First-principles data

At the DFT (r2SCAN) level, Ca2Mg7TcC10N20 (P-3m1) shows a unit-cell volume of 459.2 Å³ and a number of formula units Z of 1. At the MACE-MPA-0 (machine-learned potential) level, Ba2CuO3 (Immm) shows a unit-cell volume (Z = 2) of 210.2 Å³ and a volume per atom of 17.52 Å³.